r2SCAN+rVV10 run on BaICl (Pnma) finished: electron effective mass m* = 0.52 m0